{"compound": "Zr2RuB", "space_group": "P6_3/mmc", "method": "DFT (r2SCAN)", "unit cell volume [Å³]": 131.7, "number of formula units Z": 2, "volume per atom [Å³]": 16.46}
{"compound": "Sr2RuIO6", "space_group": "P-1", "method": "r2SCAN+rVV10", "unit cell volume [Å³]": 1231, "number of atoms in the cell": 80, "volume per atom [Å³]": 15.39}
{"compound": "CoNiIn12", "space_group": "I4/mmm", "method": "DFT (r2SCAN)", "unit cell volume (Z = 2) [Å³]": 648.9, "volume per atom [Å³]": 23.17}
{"compound": "BiAs3SeTe5", "space_group": "Cm", "method": "DFT (LDA)", "unit cell volume (20 atoms) [Å³]": 559.5}